{"compound": "Pd6Fe2V", "space_group": "C2/m", "method": "DFT (r2SCAN)", "minimum vanadium–palladium bond distance d_min [Å]": 2.61, "minimum iron–palladium bond distance d_min [Å]": 2.66}